crystal & symmetry & system & functional & remark & result \\
\hline
In in place of Si at the interface of β-Si3N4 on Si(111) & - & 0.49×10¹⁴ per cm² & DFT-r2SCAN & the reference site may not be converged; an idealized interface; this method failed its lab check & segregation energy (from the interior of Si) -0.76 eV \\
ZrRh & Cmcm, no. 63 & - & DFT-r2SCAN & - & resistivity times mean free path along worst axis 18.4 ×10⁻¹⁶ Ω m² \\
Cu2CdSiS4 & I-42m, no. 121 & at 300 K & DFT-r2SCAN & - & lattice thermal conductivity 4.3 W/(m K); isotopically pure lattice thermal conductivity 4.4 W/(m K); lattice thermal conductivity in 100 nm grains 2.0 W/(m K); lattice thermal diffusivity 2.2 mm²/s; isochoric heat capacity 1.92 MJ/(m³ K); heat capacity weighted anharmonic linewidth percent of frequency 3.4 \\
ferroelectric orthorhombic hafnium oxide & - & Sc–Zr defect pair (ScHf–ZrHf) & PBE0 & - & transition level above valence band (+1/0) 0.84 eV; transition level above valence band (0/-1) 1.09 eV \\
C30H30Gd2N2O16 & P-1, no. 2 & - & r²SCAN+rVV10 & - & gap slope with pressure -113 meV/GPa; calculated gap slope with log volume 2.00 eV; calculated least direct gap slope with log volume 1.75 eV; log moment slope with log volume 0.00; hydrostatic bulk modulus 17.7 GPa \\
P-4m2 AlInAs2(112) [zincblende (110)] on P-4m2 HgCdTe2(100) [zincblende (110)] & - & - & r²SCAN+rVV10 & - & work of separation 0.512 J/m²; shortest distance across 2.52 Å; interface dipole 0.0703 eV \\
La6CN3F2 & C2/m, no. 12 & - & DFT-r2SCAN & - & interband ε2 (3 eV) 2.5; interband ε2 (5 eV) 5.8 \\
BaSr(SeO3)2 & R-3 & - & DFT-r2SCAN & - & strongest infrared line 706 cm-1; strongest infrared line's intensity 3003 km/mol; total infrared intensity 4715 km/mol; highest polar longitudinal frequency 809 cm-1 \\